When Ca2MgAu2 in P4/mbm is calculated with DFT-r2SCAN, the gold 5d occupation number per atom is 9.9 and the DOS-weighted average of E − E_F over occupied Au 5d states is -4.93 eV.

When YScNiZn in F-43m is calculated with DFT-r2SCAN, the zinc 3d occupation number per atom is 9.9 and the DOS-weighted average of E − E_F over occupied Zn 3d states is -7.42 eV.

When MoO3 in Pm-3m is calculated with DFT-r2SCAN, the molybdenum 4d occupation number per atom is 3.3, the Mo 4d-band center vs. VBM (occupied states) is -4.59 eV, the oxygen 2p occupation number per atom is 4.7 and the O 2p-band center vs. VBM (occupied states) is -2.78 eV.

We ran DFT-r2SCAN on Ra2AgIO6 in Fm-3m and found that its silver 4d occupation number per atom is 9.9, its Ag 4d-band center vs. VBM (occupied states) is -1.81 eV, its iodine 5p occupation number per atom is 1.4, its I 5p-band center vs. VBM (occupied states) is -6.53 eV, its oxygen 2p occupation number per atom is 5.1 and its O 2p-band center vs. VBM (occupied states) is -2.65 eV.

When ZrTiCS in P6_3mc is calculated with DFT-r2SCAN, the zirconium 4d occupation number per atom is 3.0, the titanium 3d occupation number per atom is 2.8, the DOS-weighted average of E − E_F over occupied Ti 3d states is -3.09 eV, the carbon 2p occupation number per atom is 3.4, the DOS-weighted average of E − E_F over occupied C 2p states is -3.55 eV and the sulfur 3p occupation number per atom is 4.6.

When CePt2AlSi in P4/nmm is calculated with DFT-r2SCAN, the cerium 5d occupation number per atom is 2.2, the DOS-weighted average of E − E_F over occupied Ce 5d states is -2.76 eV, the cerium 4f occupation number per atom is 1.1, the DOS-weighted average of E − E_F over occupied Ce 4f states is -0.43 eV, the platinum 5d occupation number per atom is 8.9 and the DOS-weighted average of E − E_F over occupied Pt 5d states is -4.08 eV.

We ran r2SCAN+rVV10 on Ca2Au2BiSb in Pm and found that its antimony 5s occupation number per atom is 1.8, its DOS-weighted average of E − E_F over occupied Sb 5s states is -10.05 eV, its antimony 5p occupation number per atom is 4.2 and its DOS-weighted average of E − E_F over occupied Sb 5p states is -3.30 eV.

When La3Ni4Al2 in C2/m is calculated with DFT-r2SCAN, the lanthanum 5d occupation number per atom is 2.3, the DOS-weighted average of E − E_F over occupied La 5d states is -2.11 eV, the lanthanum 4f occupation number per atom is 0.2, the DOS-weighted average of E − E_F over occupied La 4f states is -1.59 eV, the nickel 3d occupation number per atom is 8.9 and the DOS-weighted average of E − E_F over occupied Ni 3d states is -1.90 eV.

When RbLi2SbS4 in I-42m is calculated with r2SCAN+rVV10, the rubidium 4p occupation number per atom is 6.0, the Rb 4p-band center vs. VBM (occupied states) is -9.09 eV, the antimony 5s occupation number per atom is 1.3, the Sb 5s-band center vs. VBM (occupied states) is -10.12 eV, the antimony 5p occupation number per atom is 2.5 and the sulfur 3p occupation number per atom is 4.9.

When LaAu2ZnAl2 in P-3m1 is calculated with DFT-r2SCAN, the lanthanum 5d occupation number per atom is 2.2, the DOS-weighted average of E − E_F over occupied La 5d states is -2.18 eV, the lanthanum 4f occupation number per atom is 0.1, the DOS-weighted average of E − E_F over occupied La 4f states is -2.07 eV, the gold 5d occupation number per atom is 9.6 and the DOS-weighted average of E − E_F over occupied Au 5d states is -5.60 eV.

When Li4CdGe2S7 in Cc is calculated with DFT-r2SCAN, the cadmium 4d occupation number per atom is 10, the Cd 4d-band center vs. VBM (occupied states) is -7.30 eV, the germanium 4s occupation number per atom is 1.2, the Ge 4s-band center vs. VBM (occupied states) is -9.52 eV, the germanium 4p occupation number per atom is 2.2 and the sulfur 3p occupation number per atom is 4.9.

When Zr6PtGa in Pm-3 is calculated with DFT-r2SCAN, the gallium 4p occupation number per atom is 2.5 and the DOS-weighted average of E − E_F over occupied Ga 4p states is -2.16 eV.

When LaNiGeSi2 in I4mm is calculated with DFT-r2SCAN, the germanium 4s occupation number per atom is 1.3, the DOS-weighted average of E − E_F over occupied Ge 4s states is -9.00 eV, the germanium 4p occupation number per atom is 2.7, the DOS-weighted average of E − E_F over occupied Ge 4p states is -3.77 eV, the silicon 3p occupation number per atom is 2.6 and the DOS-weighted average of E − E_F over occupied Si 3p states is -3.93 eV.

We ran DFT-r2SCAN on TiNi4Rh in F-43m and found that its titanium 3d occupation number per atom is 2.8, its DOS-weighted average of E − E_F over occupied Ti 3d states is -2.21 eV, its nickel 3d occupation number per atom is 8.8, its DOS-weighted average of E − E_F over occupied Ni 3d states is -2.17 eV, its rhodium 4d occupation number per atom is 8.4 and its DOS-weighted average of E − E_F over occupied Rh 4d states is -2.56 eV.

When Ba2Zn2As2O in P63/mmc is calculated with DFT-r2SCAN, the barium 5p occupation number per atom is 5.9, the Ba 5p-band center vs. VBM (occupied states) is -12.57 eV, the zinc 3d occupation number per atom is 10, the Zn 3d-band center vs. VBM (occupied states) is -6.81 eV, the arsenic 4s occupation number per atom is 1.8 and the As 4s-band center vs. VBM (occupied states) is -10.01 eV.

When ordered W0.375Mo0.625 in Pmm2 is calculated with DFT-r2SCAN, the tungsten 5d occupation number per atom is 4.9, the DOS-weighted average of E − E_F over occupied W 5d states is -3.16 eV, the molybdenum 4d occupation number per atom is 5.2 and the DOS-weighted average of E − E_F over occupied Mo 4d states is -3.00 eV.

When tetragonal V5Si3 is calculated with DFT-r2SCAN, the vanadium 3d occupation number per atom is 4.1, the DOS-weighted average of E − E_F over occupied V 3d states is -2.12 eV, the silicon 3p occupation number per atom is 3.0 and the DOS-weighted average of E − E_F over occupied Si 3p states is -4.04 eV.

We ran DFT-r2SCAN on SrIr4Ga2Ge4 in I-42m and found that its iridium 5d occupation number per atom is 8.1, its Ir 5d-band center vs. VBM (occupied states) is -3.09 eV, its gallium 4s occupation number per atom is 1.3, its Ga 4s-band center vs. VBM (occupied states) is -6.14 eV, its gallium 4p occupation number per atom is 2.0 and its Ga 4p-band center vs. VBM (occupied states) is -3.51 eV.

When Pu2BrCl4 in R-3m is calculated with r2SCAN+U, the plutonium 6d occupation number per atom is 1.2, the plutonium 5f occupation number per atom is 5.6, the DOS-weighted average of E − E_F over occupied Pu 5f states is -1.38 eV, the bromine 4p occupation number per atom is 5.3, the DOS-weighted average of E − E_F over occupied Br 4p states is -3.59 eV and the chlorine 3p occupation number per atom is 5.4.

We ran DFT-r2SCAN on ZrFe6Ge6 in P6/mmm and found that its zirconium 4d occupation number per atom is 3.3, its DOS-weighted average of E − E_F over occupied Zr 4d states is -2.52 eV, its iron 3d occupation number per atom is 6.8, its DOS-weighted average of E − E_F over occupied Fe 3d states is -2.89 eV, its germanium 4s occupation number per atom is 1.4 and its DOS-weighted average of E − E_F over occupied Ge 4s states is -9.31 eV.

When CaGa2O(BO3)2 in R32 is calculated with DFT-r2SCAN, the gallium 4s occupation number per atom is 0.5, the Ga 4s-band center vs. VBM (occupied states) is -6.29 eV, the gallium 4p occupation number per atom is 0.8, the Ga 4p-band center vs. VBM (occupied states) is -3.62 eV, the boron 2p occupation number per atom is 1.0 and the B 2p-band center vs. VBM (occupied states) is -4.41 eV.

We ran DFT-r2SCAN on FePdAl2 in P4/mmm and found that its iron 3d occupation number per atom is 7.1, its DOS-weighted average of E − E_F over occupied Fe 3d states is -1.59 eV, its palladium 4d occupation number per atom is 9.4, its DOS-weighted average of E − E_F over occupied Pd 4d states is -4.03 eV, its aluminum 3p occupation number per atom is 2.3 and its DOS-weighted average of E − E_F over occupied Al 3p states is -4.06 eV.

When Co2SbAs in Pmma is calculated with DFT-r2SCAN, the cobalt 3d occupation number per atom is 8.0, the DOS-weighted average of E − E_F over occupied Co 3d states is -1.82 eV, the antimony 5s occupation number per atom is 1.6, the DOS-weighted average of E − E_F over occupied Sb 5s states is -10.12 eV, the antimony 5p occupation number per atom is 3.3 and the DOS-weighted average of E − E_F over occupied Sb 5p states is -4.15 eV.

When SrMg7Zn5 in Imm2 is calculated with DFT-r2SCAN, the zinc 3d occupation number per atom is 10 and the DOS-weighted average of E − E_F over occupied Zn 3d states is -7.50 eV.

We ran r2SCAN+rVV10 on SrCdCl4 in I4_1/a and found that its cadmium 4d occupation number per atom is 10, its Cd 4d-band center vs. VBM (occupied states) is -6.35 eV, its chlorine 3p occupation number per atom is 5.7 and its Cl 3p-band center vs. VBM (occupied states) is -1.14 eV.

When C6H13Cl2NO2PtS in P-1 is calculated with r2SCAN+rVV10, the chlorine 3p occupation number per atom is 5.5 and the Cl 3p-band center vs. VBM (occupied states) is -1.52 eV.

When BaSr3Pd in Cmmm is calculated with r2SCAN+rVV10, the barium 5p occupation number per atom is 6.0, the DOS-weighted average of E − E_F over occupied Ba 5p states is -14.51 eV, the palladium 4d occupation number per atom is 9.7 and the DOS-weighted average of E − E_F over occupied Pd 4d states is -3.04 eV.

We ran DFT-r2SCAN on LaY2S4 in Cmcm and found that its lanthanum 5d occupation number per atom is 1.8, its lanthanum 4f occupation number per atom is 0.2, its DOS-weighted average of E − E_F over occupied La 4f states is -3.31 eV, its yttrium 4d occupation number per atom is 1.9, its sulfur 3p occupation number per atom is 4.7 and its DOS-weighted average of E − E_F over occupied S 3p states is -4.75 eV.

When LaMgGa2Al2 in P-3m1 is calculated with DFT-r2SCAN, the gallium 4p occupation number per atom is 2.4, the DOS-weighted average of E − E_F over occupied Ga 4p states is -2.93 eV, the aluminum 3p occupation number per atom is 2.1 and the DOS-weighted average of E − E_F over occupied Al 3p states is -3.41 eV.

When TlZn2PuCl8 in R-3 is calculated with r2SCAN+U, the plutonium 5f occupation number per atom is 5.2, the Pu 5f-band center vs. VBM (occupied states) is -0.63 eV, the chlorine 3p occupation number per atom is 5.5 and the Cl 3p-band center vs. VBM (occupied states) is -2.45 eV.

When BaCu2InS4 in I-42m is calculated with DFT-r2SCAN, the indium 5p occupation number per atom is 1.6, the sulfur 3p occupation number per atom is 4.9 and the DOS-weighted average of E − E_F over occupied S 3p states is -2.98 eV.

We ran DFT-r2SCAN on ordered Sr0.5Ca0.5ClF in P4/nmm and found that its chlorine 3p occupation number per atom is 5.8, its Cl 3p-band center vs. VBM (occupied states) is -1.12 eV, its fluorine 2p occupation number per atom is 5.8 and its F 2p-band center vs. VBM (occupied states) is -2.94 eV.